We ran r2SCAN meta-GGA on Au$_{2}$Al$_{3}$ [#164] and found that its unit cell volume is 88.43 Å³ and its number of atoms in the cell is 5.